AgCdZr (space group P6₃/mmc); GGA-PBEsol; volume of the unit cell 114.0 Å³; number of atoms in the cell 6